SrAs3 [C2/m, monoclinic] | r2SCAN+rVV10 | bulk modulus: 46 GPa
MnPd7Te2 [I4/mmm, tetragonal] | DFT (r2SCAN) | site moments (Mn): 4.28 μB
Zr2Cr4Zn3C3 [C2/c] | DFT (r2SCAN) | net moment: 0.00 μB/atom
TiVMoIr [F-43m, cubic] | DFT (r2SCAN) | colour CIELAB (L*): 82 | colour CIELAB (a*): 2 | colour CIELAB (b*): -3 | colour CIELAB (C*): 3
La3IrAl3Si2 [P-62m, hexagonal] | DFT (r2SCAN) | absorption of a small sphere in water (400 to 700 nm): 10 μm²/μm³ | absorption of a small sphere in water (700 to 1350 nm): 3.2 μm²/μm³
double perovskite Ca2CrSbO6 | r2SCAN+U | elastic constant (C11): 289 GPa | elastic constant (C12): 130 GPa | elastic constant (C13): 106 GPa | elastic constant (C22): 304 GPa | elastic constant (C23): 102 GPa | elastic constant (C33): 321 GPa
Zr3Pd4Bi4 [I-42m, tetragonal] | DFT (r2SCAN) | computed band gap: 0.46 eV
MgInGaSe4 [I-4, tetragonal] | DFT (r2SCAN) | powder d: 20.5 pm/V | largest d with pump and harmonic polarised alike: 28.0 pm/V | Miller ratio: 0.186 pm/V